Simulation summary

hybrid DFT (HSE06) predicts that intermetallic PdZn2 (P-3m1, #164) has a conventional cell volume (Z = 1) of 45.10 Å³.
GFN1-xTB (tight binding) gives indium gallium phosphide (InGaP2) (P3m1, #156) a conventional cell volume (12 atoms) of 290.0 Å³ and a volume per atom of 24.17 Å³.